According to r2SCAN+SOC, HfTaC2 in R-3m has a volume of the conventional unit cell (hexagonal axes) of 140.4 Å³, a number of formula units Z of 3 and a volume per atom of 11.70 Å³.

At the r2SCAN level, Hf₂Fe₃Ir in R3̄m shows a unit-cell volume (hexagonal axes) of 273.1 Å³ and a number of atoms in the cell of 18.

At the PBEsol level, cubic V₃Si shows a unit cell volume (Z = 2) of 100.5 Å³ and a volume per atom of 12.56 Å³.

According to LDA, RbScHgBr₆ in P312 (remark: doubtful: it relaxed to a cell whose proportions differ from the given one's by over 8%) has a unit-cell volume of 278.3 Å³ and a number of atoms in the cell of 9.

According to PBEsol, NaSr₁₁Ti₈V₄N₂₄ in P4mm has a conventional cell volume of 665.8 Å³ and a number of atoms in the cell of 48.

According to HSE06, Cd₃ZnSe₃Te in Cm has a volume of the conventional unit cell of 463.5 Å³ and a number of formula units Z of 2.

According to PET-OMat-S (machine-learned potential), Zr₂Pt₂AlSb in I4̄2d has a cell volume V (Z = 4) of 504.4 Å³.

At the r2SCAN level, Sr2Ca2YbC3P2 in Pnma shows a volume of the unit cell (Z = 4) of 812.4 Å³ and a volume per atom of 20.31 Å³.

At the CHGNet 0.3.0 (machine-learned potential) level, NaLaAlTaO₆ in F4̄3m shows a volume of the unit cell of 470.6 Å³ and a number of atoms in the cell of 40.

According to WC, HgTe in P63/mmc has a conventional cell volume of 133.6 Å³, a number of formula units Z of 2 and a volume per atom of 33.40 Å³.

At the r2SCAN level, BaZnSiO₄ in P6₃ shows a unit-cell volume of 625.4 Å³ and a number of formula units Z of 6.

At the r2SCAN level, TiMn₃ in Fm3̄m shows a volume of the unit cell of 230.2 Å³ and a number of formula units Z of 4.

At the PBEsol level, La2Hf2O7 in C2/m shows a volume of the conventional unit cell of 390.7 Å³ and a number of atoms in the cell of 22.

At the PBE0-1/3 level, AlNbO₄ in F4̄3m shows a volume of the unit cell (24 atoms) of 556.0 Å³.

According to MS-B86bl, ZrTaAg₈ in C2/m has a volume of the conventional unit cell of 350.3 Å³, a number of formula units Z of 2 and a volume per atom of 17.51 Å³.

At the r2SCAN level, Ti5GaSn2 in I4/mcm shows a cell volume of 572.2 Å³ and a number of atoms in the cell of 32.

According to r2SCAN+SOC, AlB₃Sb₄ in R3m has a unit cell volume (hexagonal axes) of 496.4 Å³ and a number of atoms in the cell of 24.

According to r2SCAN, Ti3Fe8Ga in R3m has a unit cell volume (hexagonal axes) of 472.0 Å³ and a number of formula units Z of 3.

According to BLYP, Sr₂TiSnO₆ in P4/mmm has a cell volume of 136.1 Å³, a number of atoms in the cell of 10 and a volume per atom of 13.61 Å³.

At the HSE06 level, beta-Bi₂Ti₄O₁₁ shows a unit cell volume of 412.4 Å³ and a number of formula units Z of 2.

At the PBEsol level, Cu₂HfSe₂S in P2₁/m shows a conventional cell volume of 231.1 Å³ and a number of atoms in the cell of 12.

According to PET-OMat-S (machine-learned potential), Pt3In in I4/mmm has a cell volume of 133.7 Å³ and a number of atoms in the cell of 8.

According to SevenNet-l3i5+D3(BJ) (machine-learned potential), HfTeHI in Cm has a volume of the unit cell (8 atoms) of 170.1 Å³.

At the r2SCAN level, InGaAl₂P₃Sb in Cm shows a unit cell volume of 378.1 Å³, a number of atoms in the cell of 16 and a volume per atom of 23.63 Å³.